Computed values

At the r²SCAN level, LaPPt (I41md) shows an ε2^inter(3 eV) of 10 and an ε2^inter(5 eV) of 8.3.

According to r2SCAN+rVV10 with HSE06 band edges, the trigonal Pd3P2S8(0001)/hexagonal WSe2(0001) heterointerface has a valence band offset ΔEv (positive if lower in the substrate) of -1.89 eV and a conduction band offset ΔEc (positive if lower in the substrate) of -0.779 eV.

At the r²SCAN level, Fe3Pd13 (Amm2) shows a V/N of 14.6 A^3/atom.

According to r²SCAN, AuCuY2 (Fm-3m) has a frequency of the lowest Γ-point optical mode (negative values denote imaginary frequencies) of 56.19 cm-1.

At the r²SCAN level, the (100) face of AgBiCr4O14 (I4) (O termination above O, half a plane of O and Cr) shows a vertical relaxation of surface oxygen (negative towards the centre of the slab) of -0.12 Å.

According to r2SCAN+D3(BJ), Hf2Te6Ti (P-3m1) (+1% equibiaxial strain in (0001)) has a frequency of the lowest Γ-point optical mode (negative values denote imaginary frequencies) of 18.34 cm-1.

At the r2SCAN + spin-orbit coupling level, p-type conduction in SrSeO3 (strontium selenite) (Pnma) shows a thermopower S with 1e+18 carriers/cm³ at 900 K of 820 μV K⁻¹, a thermopower S with 1e+19 carriers/cm³ at 900 K of 621 μV K⁻¹, a thermopower S with 1e+20 carriers/cm³ at 900 K of 423 μV K⁻¹ and a thermopower S with 1e+21 carriers/cm³ at 900 K of 224 μV K⁻¹.

At the HSE level, AgCuGeS4Zn (I-4) shows a V/N of 20.3 A^3/atom.